Calculated properties

B2 NiGa was studied in revTPSS, where its volumetric mass density equals 9.03 g/cc and its density of states at the Fermi energy equals 0.41 per eV per atom. Within r2SCAN meta-GGA, strontium tin oxide (Sr$_{2}$SnO$_{4}$) [Cmce, No. 64] is found to have a volumetric mass density of 5.71 g/cc, an energy relative to competing phases of -10 meV atom⁻¹ and a cohesive energy of 5.24 eV/atom. amorphous In$_{0.85}$Si$_{0.08}$Mg$_{0.07}$O$_{1.505}$ was studied in r2SCAN+rVV10 (remark: a learned potential made the glass), where its gravimetric density equals 6.301 g/cc, its elastic modulus (E) equals 108.970 GPa, its average cation coordination number equals 5.396, its mean nearest-neighbour bond distance equals 2.118 angstrom and its per-atom formation energy equals -1.952 eV/atom. Within r2SCAN meta-GGA, Ti3Ru2Ga3 [P-62m] is found to have a volumetric mass density of 7.395 g/cc, an average distance from each atom to its closest neighbor of 2.626 angstrom, an a-axis length of 6.886 angstrom, a c lattice constant of 3.034 angstrom and a Ga-site bond length averaged over the 12 nearest neighbours of 2.864 angstrom. amorphous Sn$_{0.59}$Al$_{0.27}$In$_{0.14}$O$_{1.795}$ was studied in r2SCAN+rVV10 (remark: a learned potential made the glass), where its gravimetric density equals 5.920 g/cc, its elastic modulus (E) equals 142.794 GPa, its average cation coordination number equals 5.519, its mean nearest-neighbour bond distance equals 2.021 angstrom and its per-atom formation energy equals -2.113 eV/atom. Within r2SCAN+U, Ba2TiF6 [P21] is found to have a volumetric mass density of 4.62 g/cc. Within r2SCAN+rVV10, amorphous Ta$_{0.9}$Pb$_{0.1}$O$_{2.35}$ (remark: a learned potential made the glass) is found to have a gravimetric density of 7.523 g/cc, an elastic modulus (E) of 77.2 GPa, an average cation coordination number of 5.61, a mean nearest-neighbour bond distance of 2.021 angstrom and a per-atom formation energy of -2.92 eV/atom. Within r2SCAN meta-GGA, Ca2AuPd [Fm-3m] is found to have a volumetric mass density of 7.068 g/cc, an average distance from each atom to its closest neighbor of 3.082 angstrom, an a-axis length of 7.117 angstrom and an Au-site bond length averaged over the 8 nearest neighbours of 3.082 angstrom. Within vdW-DF-cx, indium sulfide (InS) [P3m1, No. 156] is found to have a volumetric mass density of 4.08 g/cc and an energy relative to competing phases of 151 meV atom⁻¹. Experimentally, InS (Pnnm) has a density of 5.18 g/cm³. titanium germanide (TiGe) [P2$_{1}$3, No. 198] (no spin) was studied in r2SCAN meta-GGA, where its volumetric mass density equals 6.15 g/cc, its cohesive energy equals 4.75 eV/atom and its density of states at the Fermi energy equals 0.914 per eV per atom. Measurements on TiGe (orthorhombic, Pmm2) find a density of 5.86 g/cm³. Within r2SCAN meta-GGA, BaCaBiPO$_{6}$ [R3, No. 146] is found to have a volumetric mass density of 6.569 g/cc, an average distance from each atom to its closest neighbor of 1.956 angstrom, an a-axis length of 5.754 angstrom, a c lattice constant of 13.58 angstrom and a P-site bond length averaged over the 6 nearest neighbours of 1.747 angstrom. Within r2SCAN+D3(BJ), CuSeF [C2/m, No. 12] (remark: doubtful) is found to have a volumetric mass density of 5.508 g/cc, a length of lattice vector b of 5.053 angstrom, a c lattice constant of 7.370 angstrom and a β (conventional cell) of 90.16 deg. Within r2SCAN+U, platinum titanium oxide (PtTiO$_{3}$) [P-1, No. 2] is found to have a volumetric mass density of 8.01 g/cc and an energy relative to competing phases of 214 meV atom⁻¹. Within r2SCAN+rVV10, amorphous Ga$_{0.45}$In$_{0.3}$Zn$_{0.25}$O$_{1.375}$ (remark: a learned potential made the glass) is found to have a gravimetric density of 5.891 g/cc, an elastic modulus (E) of 107.206 GPa, an average cation coordination number of 4.828, a mean nearest-neighbour bond distance of 2.004 angstrom and a per-atom formation energy of -1.839 eV/atom. platinum telluride (Pt$_{3}$Te$_{2}$) [R32, No. 155] was studied in r2SCAN+rVV10, where its volumetric mass density equals 13.33 g/cc, its energy relative to competing phases equals 49 meV atom⁻¹, its cohesive energy equals 4.92 eV/atom and its density of states at the Fermi energy equals 0.30 per eV per atom. strontium titanium oxide (SrTi$_{11}$O$_{20}$) [P-1, No. 2] was studied in r2SCAN+U, where its volumetric mass density equals 4.34 g/cc and its energy relative to competing phases equals 4 meV atom⁻¹. Within r2SCAN meta-GGA, rubidium iridium hydride (Rb$_{2}$IrH$_{7}$) [C2/c, No. 15] is found to have a volumetric mass density of 4.06 g/cc. amorphous Zr71W29 oxide was studied in r2SCAN+rVV10 (remark: a learned potential made the glass), where its gravimetric density equals 5.810 g/cc, its elastic modulus (E) equals 92.664 GPa, its average cation coordination number equals 6.038, its mean nearest-neighbour bond distance equals 2.061 angstrom and its per-atom formation energy equals -3.146 eV/atom. Within r2SCAN meta-GGA, nickel indium germanide (NiInGe) [P2$_{1}$/m, No. 11] is found to have a volumetric mass density of 7.54 g/cc, an energy relative to competing phases of 54 meV atom⁻¹, a cohesive energy of 3.78 eV/atom and a density of states at the Fermi energy of 0.40 per eV per atom. Sr$_{8}$Zr$_{2}$Ta$_{19}$Fe$_{19}$Co$_{2}$Sb$_{21}$S$_{8}$ [P3m1, No. 156] was studied in r2SCAN meta-GGA, where its volumetric mass density equals 9.01 g/cc, its energy relative to competing phases equals 30 meV atom⁻¹, its cohesive energy equals 5.12 eV/atom and its density of states at the Fermi energy equals 0.05 per eV per atom. the Ni-Co-Pt compound NiCo$_{2}$Pt [P4/mmm, No. 123] was studied in r2SCAN meta-GGA, where its volumetric mass density equals 12.82 g/cc, its average distance from each atom to its closest neighbor equals 2.540 angstrom, its a-axis length equals 3.593 angstrom, its c lattice constant equals 3.731 angstrom and its Ni-site bond length averaged over the 12 nearest neighbours equals 2.573 angstrom. OsGaOCl4 [C2/m] was studied in r2SCAN+rVV10, where its volumetric mass density equals 4.872 g/cc, its average distance from each atom to its closest neighbor equals 2.283 angstrom, its a-axis length equals 11.84 angstrom, its length of lattice vector b equals 3.654 angstrom, its c lattice constant equals 6.899 angstrom and its β (conventional cell) equals 107.5 deg. Within r2SCAN+rVV10, amorphous Si50La21Ti19Al10 oxide (remark: a learned potential made the glass) is found to have a specific mass of 3.63 g/cc. CsLa$_{4}$Zn$_{2}$GeAsO$_{5}$ [P2$_{1}$/m, No. 11] was studied in r2SCAN meta-GGA, where its volumetric mass density equals 6.06 g/cc and its cohesive energy equals 5.30 eV/atom. the Ce-Ga compound CeGa$_{6}$ [P4/nbm, No. 125] was studied in r2SCAN meta-GGA, where its volumetric mass density equals 6.65 g/cc. Measurements on CeGa6 (P4/nbm) find a density of 6.59 g/cm³ (PuGa6 type, X-ray density, X-ray diffraction). GeBi$_{2}$Te$_{4}$ [R3m, No. 160] (R3m order with 30% unlike pairs) was studied in r2SCAN+rVV10, where its volumetric mass density equals 7.266 g/cc, its average distance from each atom to its closest neighbor equals 3.023 angstrom, its a-axis length equals 4.327 angstrom and its c lattice constant equals 84.66 angstrom. Measurements on GeBi2Te4 (trigonal, R-3m) find a density of 7.512 g/cm³ (calculated from X-ray cell). calcium titanium selenide (CaTiSe$_{3}$) [P6$_{3}$/mmc, No. 194] was studied in r2SCAN+rVV10, where its volumetric mass density equals 4.56 g/cc. Co7Sn [Fm-3m] (+1.6% uniaxial strain along [110]) was studied in DFT (PBEsol), where its volumetric mass density equals 9.583 g/cc, its average distance from each atom to its closest neighbor equals 2.526 angstrom, its shortest center-to-vertex distance in the Co coordination polyhedron equals 2.526 angstrom, its longest Co–X distance (X = first-shell neighbor) equals 2.570 angstrom and its average strain perpendicular to the loading direction equals -0.512 %. the Sc-Ni-Pd compound Sc$_{6}$Ni$_{2}$Pd [Immm, No. 71] was studied in r2SCAN meta-GGA, where its volumetric mass density equals 4.73 g/cc, its energy relative to competing phases equals 21 meV atom⁻¹, its cohesive energy equals 4.59 eV/atom and its density of states at the Fermi energy equals 0.90 per eV per atom. Within r2SCAN meta-GGA, gold cadmium antimonide (AuCdSb) [F-43m, No. 216] is found to have a volumetric mass density of 9.94 g/cc, an energy relative to competing phases of 11 meV atom⁻¹, a cohesive energy of 2.46 eV/atom and a density of states at the Fermi energy of 0.25 per eV per atom. Within r2SCAN+rVV10, amorphous Si$_{0.45}$Al$_{0.42}$Hf$_{0.13}$O$_{1.79}$ (remark: a learned potential made the glass) is found to have a specific mass of 3.55 g/cc. Within r2SCAN+rVV10, Cs6Rb2Pd [Fm-3m] is found to have a volumetric mass density of 2.19 g/cc, an energy relative to competing phases of 44 meV atom⁻¹, a cohesive energy of 1.16 eV/atom and a density of states at the Fermi energy of 0.93 per eV per atom.